First-principles data

crystal & symmetry & theory & result & measured \\
\hline
ZrTe$_3$ (zirconium tritelluride) & P2$_1$/m, #11 & Eliashberg theory (on r2SCAN's linear response, with PBEsol's spin-orbit correction) & Sommerfeld coefficient γ in r2SCAN, with any correction for spin-orbit coupling 5.19 mJ/(mol K²); superconducting temperature by anisotropic Eliashberg theory in r2SCAN, with any correction for spin-orbit coupling 6.1 K; electron-phonon coupling λ 0.69; superconducting temperature by isotropic Eliashberg theory 2.9 K; London penetration depth without defects in r2SCAN, with any correction for spin-orbit coupling 103 nm; coherence length without defects in r2SCAN, with any correction for spin-orbit coupling 131 nm & superconducting temperature = 5.2 K (polycrystal, filamentary superconductivity) \\
Sn$_2$Ge$_3$ & R3m, #160 & GFN1-xTB (tight binding) & volume 27.5 Å³/atom & - \\
BaSrAu$_4$Sn$_4$ & P4mm, #99 & PBEsol & volume 25.0 Å³/atom & - \\
majindeite (Mg$_2$Mo$_3$O$_8$) & - & r2SCAN+U & thermal pressure at 300 K (a) 3.2 MPa/K; thermal pressure at 300 K (b) 3.2 MPa/K; thermal pressure at 300 K (c) 2.6 MPa/K & - \\